Task: estimate the LDA result for a nanosheet of HfSSe (bilayer, 180° twist, Se on top of Hf).
Answer: binding energy per unit area between the two layers 0.170 J/m²